Computed values

| formula | space group | case | functional | remark | γ_surf [J m-2] |
|---|---|---|---|---|---|
| Hg2CdTe2S | Imm2 | (132) surface | r2SCAN+rVV10 | - | 0.32 |
| HfPdAuIn | #216 | (111) slab | DFT (r2SCAN) | - | 1.34 |
| Y₂In | #194 | (001) slab | DFT (r2SCAN) | - | 1.18 |
| cubic Laves phase LaMg₂ | - | (210) slab | DFT (r2SCAN) | - | 0.95 |
| Na₄Ag₃Al₁₀Si₄ | #129 | (001) slab | DFT (r2SCAN) | - | 0.27 |
| Mn₇Fe | #225 | (211) slab | DFT (r2SCAN) | - | 2.01 |
| Mg₂CdSeS₂ | #36 | (100) slab | r2SCAN+rVV10 | - | 0.58 |
| Hf₃CoIr₂Bi₃ | #44 | (132) slab, ISPIN = 1 | DFT (r2SCAN) | may be polar | 1.54 |